Calculated properties

- Zn3Se2S (#9): r²SCAN with the gap of HSE06, with independent particles largest principal refractive index at 532 nm 2.60